Simulation summary

Crystal & Symmetry & Case & Functional & Remark & Result & expt. \\
\hline
RhIr$_8$ intermetallic & I4/mmm & - & r2SCAN & - & average volume of rhodium atoms by Bader partitioning 12.9 Å3; average volume of iridium atoms by Bader partitioning 14.3 Å3 & - \\
zirconium(IV) nitride (Zr$_3$N$_4$) & R$\bar{3}$m & -1.6% biaxial strain in the (0001) plane & evGW0@r2SCAN & - & theoretical minimum vertical band gap 1.792 eV & unstrained Zr3N4 (cubic Th3P4 type, I-43d): band gap = 1.6 eV (direct; spectroscopy combined with theory, soft X-ray spectroscopy) \\
In2Ga2AsSbP2 & Pm & - & PET-OMat-S (machine-learned potential) & - & atomic volume 26.5 Å³ per atom & - \\
La$_4$IrAl intermetallic & F$\bar{4}$3m & - & r2SCAN & - & net μ$_{spin}$ (SOC) 0.51 μB per formula unit & - \\
CaV2O6 & C2/m & Pb substituting for V, 1 in 6 & PBEsol+SOC & - & total magnetic moment per cell 0.999 μB; maximum local spin moment 0.658 μB; largest magnitude of the atomic orbital moment μ$_L$ 0.001 μB & - \\
TiPtS$_3$Te & P3m1 & - & r2SCAN-L & doubtful: it includes the strain energy of another functional's geometry & formation energy from the elements -0.79 eV per atom & - \\
NbCoIrGa intermetallic & I$\bar{4}$m2 & - & r2SCAN & - & formation energy from the elements -0.41 eV per atom & - \\
c-boron nitride & - & C$_{\mathrm{B}}$-O$_{\mathrm{N}}$ complex & r2SCAN & - & (+/2+) thermodynamic transition level above the valence band edge 1.24 eV; (0/+) thermodynamic transition level above the valence band edge 3.66 eV; (-/0) thermodynamic transition level above the valence band edge 4.91 eV & - \\
AlIrSrSi2 & I-4m2 & - & r2SCAN & - & theoretical band gap with SOC 0.00 eV & - \\
Ti$_2$Al$_3$Pt$_3$ intermetallic & R$\bar{3}$m & - & r2SCAN & - & polycrystalline shear modulus in the Voigt-Reuss-Hill approximation 80.57 GPa; Young's modulus E in the Hill approximation 208.2 GPa; second-order elastic constant C$_{11}$ 304.2 GPa; second-order elastic constant C$_{12}$ 108.2 GPa; second-order elastic constant C$_{13}$ 100.8 GPa; second-order elastic constant C$_{33}$ 277.2 GPa & - \\
MgZrIrCu & F-43m & - & PBEsol & - & formation energy from the elements -0.44 eV per atom & - \\
Cr$_4$GeS$_8$ & F$\bar{4}$3m & at 600 K & r2SCAN & - & lattice contribution to the thermal conductivity 6.2 W/(m·K); lattice contribution to thermal conductivity in the isotopically pure limit 6.2 W/(m·K); κ$_{ph}$ with boundary scattering for 100 nm grains 3.7 W/(m·K); lattice contribution to the thermal diffusivity 2.9 mm²/s; ρc_v 2.17 MJ/(m³ K); heat-capacity-weighted mean anharmonic linewidth relative to frequency (%) 1.3 & - \\
lanthanum oxyiodide (LaOI) & P4/nmm & at 600 K & r2SCAN+rVV10 & - & lattice thermal conductivity (κ$_l$) along [100] 3.9 W/(m·K); lattice thermal conductivity κ$_l$ in the b direction 3.9 W/(m·K); c-axis phonon thermal conductivity k$_{ph}$ 0.57 W/(m·K) & - \\
Sr$_2$MgTeO$_6$ & C2/m & - & r2SCAN & without LO-TO splitting & highest Γ-point phonon frequency 773 cm⁻¹ & - \\
Zr3InN & Cmcm & P substituting for N, 1 in 6 & TM & - & N(E) within ~0.4 eV of E$_F$ 0.582 states/eV per atom & - \\
trigonal CaMg$_2$N$_2$(0001)/hexagonal BN(0001) interface & - & - & r2SCAN+rVV10 & - & work of separation per unit area 0.325 J m-2; shortest nearest-neighbor distance across the interface 2.99 angstrom; interface dipole (ID) 0.706 eV & - \\
rhombohedral KDyS$_2$(10$\bar{1}$4)/orthorhombic Sb$_2$Se$_3$(100) interface, coincidence cell 2 & - & - & r2SCAN+rVV10 & - & work of separation per unit area 0.284 J m-2; shortest nearest-neighbor distance across the interface 3.03 angstrom; interface dipole (ID) -0.138 eV & - \\
B2 TiTc(100)/defect chalcopyrite ZnAl$_2$Te$_4$(100) interface & - & - & r2SCAN+rVV10 & - & shortest nearest-neighbor distance across the interface 2.56 angstrom; interface dipole (ID) -0.57 eV & - \\
Rb3PbMg2Cl9 & P-3m1 & - & r2SCAN+rVV10 & - & electron effective mass 0.47 m0 & - \\
Y$_2$PdPt$_9$ intermetallic & P4/mmm & - & r2SCAN & - & formation energy from the elements -0.69 eV per atom & - \\
ScGeTaO6 & P42nm & neutral Ge vacancy, Ge-rich & r2SCAN & - & change in total magnetic moment 0.0 μB & - \\
LuPb$_3$ intermetallic & Pm$\bar{3}$m & - & r2SCAN & - & imaginary part of the interband dielectric function at 3 eV 12; imaginary part of the interband dielectric function at 5 eV 5.1 & - \\
Fm-3m YP(100) on Cmcm BaPdS2(010) & - & - & r2SCAN+rVV10 & this method failed a lab check: work of separation & work of separation per unit area 0.534 J m-2 & - \\
sodium metaphosphate (NaPO$_3$) & P$\bar{1}$ & Sr$_{\mathrm{Na}}$ defect, site 2i at 0.42 0.74 0.7 & HSE06 & - & (-/+) thermodynamic transition level above the valence band edge 5.16 eV; (-/+) thermodynamic transition level below the conduction band edge 2.04 eV & - \\
silicon (Si) & - & Ge$_{\mathrm{Si}}$-Sn$_{\mathrm{Si}}$ complex & r2SCAN & - & E$_{rel}$ (lowest found at r = 3.85 Å, q = 0, zero at the nearest pair) 0.03 eV; E$_{rel}$ (lowest found at r = 4.52 Å, q = 0, zero at the nearest pair) 0.01 eV; E$_{rel}$ (lowest found at r = 5.45 Å, q = 0, zero at the nearest pair) 0.01 eV & - \\
protactinium tin bromide (PaSn$_2$Br$_8$) & C2/m & - & r2SCAN+rVV10 & - & energy offset ΔE to the next same-spin valence band 1.68 eV; energy separation between the spin-up and spin-down valence-band maxima 1.68 eV & - \\
Ti$_3$Fe$_2$Sn$_3$ intermetallic & P$\bar{6}$2m & - & r2SCAN & - & Fe-projected spin moment magnitude from a calculation with spin-orbit coupling 2.15 μB & - \\
Fe$_2$RhPd intermetallic & P4/mmm & - & r2SCAN & metallic, and in good metals electrons carry most of the heat & bulk-to-shear modulus ratio 2.64; longitudinal sound velocity v$_L$ 5.40 km/s; transverse acoustic velocity 2.71 km/s; Debye velocity 3.04 km/s; T$_{Debye}$ 378 K; lower limit of lattice thermal conductivity 1.1 W/(m·K) & - \\
TlBiSiS$_4$ & P2$_1$/c & - & r2SCAN+rVV10 & - & 3p-projected electron count per Si site in the occupied bands 2.2; 3p-projected electron count per S site in the occupied bands 4.6; occupied S 3p band center relative to the valence band maximum -2.09 eV & - \\
In$_{0.6875}$Ga$_{0.3125}$As$_{0.1875}$Sb$_{0.8125}$/In$_{0.125}$Al$_{0.375}$Ga$_{0.5}$Sb interface, strained to InAs (001) & - & - & HSE06 + SOC & - & conduction-band offset (In$_{0.125}$Al$_{0.375}$Ga$_{0.5}$Sb minus In$_{0.6875}$Ga$_{0.3125}$As$_{0.1875}$Sb$_{0.8125}$) 0.723 eV; valence-band offset (In$_{0.6875}$Ga$_{0.3125}$As$_{0.1875}$Sb$_{0.8125}$ minus In$_{0.125}$Al$_{0.375}$Ga$_{0.5}$Sb) 0.156 eV; theoretical band gap E$_g$ of In$_{0.6875}$Ga$_{0.3125}$As$_{0.1875}$Sb$_{0.8125}$ 0.135 eV; theoretical band gap E$_g$ of In$_{0.125}$Al$_{0.375}$Ga$_{0.5}$Sb 1.013 eV & - \\
α-silicon nitride & P31c & Fe$_{\mathrm{i}}$ defect & HSE06 & further charges may be stable & zero-phonon line energy E$_{ZPL}$ for capture of an electron by the defect with charge +2 4.21 eV; lattice reorganization energy λ (e⁻ capture, initial q = +2) 0.65 eV; average phonon energy for electron capture in charge state +2 79 meV; classical NMP barrier (e⁻ capture, initial charge state +2) 4.86 eV; PL peak position for radiative electron capture by the +2 charge state 3.56 eV; full width at half maximum of the emission band at 300 K for electron capture at charge +2 0.56 eV & - \\
lanthanum platinum germanide (La$_2$Pt$_3$Ge) & Fmmm & - & r2SCAN & - & spectral extent of optical hyperbolicity 0.00 eV; avg. Im ε$_{inter}$ for λ from 800 to 2500 nm 46 & - \\